Simulation summary

## BaSO4 (I41/amd)
r2SCAN results
electronic permittivity: 2.78
lowest optical vibration at Γ: -47 cm⁻¹
highest vibration at Γ, with the longitudinal shift: 1209 cm⁻¹

## Sr2SiSeS3 (P21)
r2SCAN results
electronic permittivity: 4.43
lowest optical vibration at Γ: 67 cm⁻¹
highest vibration at Γ, with the longitudinal shift: 560 cm⁻¹
mean frequency of the polar vibrations: 100 cm⁻¹

## K2UO4 (I4/mmm)
r2SCAN results
electronic permittivity: 3.56
lowest optical vibration: 100 cm⁻¹
highest vibration at Γ, with the longitudinal shift: 782 cm⁻¹
frequency of K in step with its own copies: 123 cm⁻¹

## Li2TlYO4 (I-4m2)
r2SCAN results
electronic permittivity: 4.93
lowest optical vibration: 42 cm⁻¹
highest vibration at Γ, with the longitudinal shift: 615 cm⁻¹
frequency of Li in step with its own copies: 260 cm⁻¹

## Li4Sr3Ge2N6 (C2/m)
r2SCAN results
electronic permittivity: 5.00
lowest optical vibration at Γ: 49 cm⁻¹
highest vibration at Γ, with the longitudinal shift: 787 cm⁻¹

## ScP3O9 (R3)
r2SCAN results
electronic permittivity: 2.15
lowest optical vibration at Γ: 61 cm⁻¹
highest vibration at Γ, with the longitudinal shift: 1323 cm⁻¹

## NaCaBi (P4/nmm)
HSE06 results
electronic permittivity: 7.60
lowest optical vibration at Γ: -39 cm⁻¹
highest vibration at Γ, with the longitudinal shift: 203 cm⁻¹

## Rb2GeF6 (P-3m1)
r2SCAN results
electronic permittivity: 2.11

## KF (Pm-3m)
r2SCAN results
electronic permittivity: 2.13
measured: KF (phase not stated): electronic permittivity = 1.85 (4 K)

## LiBiSe2 (Fdd2)
r2SCAN results
electronic permittivity: 19.65

## ThSe2 (P21/m)
r2SCAN results
electronic permittivity: 7.35
lowest optical vibration: 63 cm⁻¹
highest vibration at Γ, with the longitudinal shift: 216 cm⁻¹
total width of the hyperbolic ranges: 45 cm⁻¹
lowest polar vibration: 116 cm⁻¹

## Ti(CN2)2 (Pbcn)
r2SCAN results
electronic permittivity: 7.03

## KVBr6 (R-3)
r2SCAN results
electronic permittivity: 9.92

## ZrNBr (R-3m)
r2SCAN results
electronic permittivity: 5.65

## Bi2S3 (R-3m)
r2SCAN results
electronic permittivity: 11.76
measured: Bi2S3 (orthorhombic, Pnma): electronic permittivity = 10.9

## LiAgF4 (C2/c)
HSE06 results
electronic permittivity: 2.49
lowest optical vibration at Γ: 80 cm⁻¹
highest vibration at Γ, with the longitudinal shift: 655 cm⁻¹